Calculated properties

Crystal & Symmetry & System & Functional & Remark & Adsorption energy of N by r2SCAN [eV] \\
\hline
Ni3Si4 & C2/m & slab: large & r²SCAN & −0.44 eV and +0.16 eV on other faces & -0.36 \\